| formula | symmetry | theory | remark | result |
|---|---|---|---|---|
| Cu₂SnSiO₆ | Pmm2 | HSE06 | not the ground state | lattice constant a 2.963 Å; c-axis length 5.076 Å; crystal density 4.644 g/cc; ⟨dNN⟩ 1.817 Å; smallest first-neighbour distance of silicon 1.623 Å; distance from Si to its farthest first-shell neighbor 1.682 Å |
| ScIn₂Ga₂N₅ | R3m | HSE06 | - | lattice constant a 3.369 Å; c-axis length 41.51 Å; crystal density 5.909 g/cc; ⟨dNN⟩ 2.029 Å |